crystal; space group; system; functional; electron work function [eV]
LiEuSb; Pnma; (101) surface, ending in Sb over 2 Eu; r²SCAN+rVV10; 2.96
Ta₃Sb; Pm3̄n; (211) face; r²SCAN+rVV10; 3.91